Simulation summary

Task: estimate the SevenNet-l3i5 (machine-learned potential) result for Nb2Ti4Co3 [P-3m1].
Answer: cell volume V (Z = 1) 130.6 Å³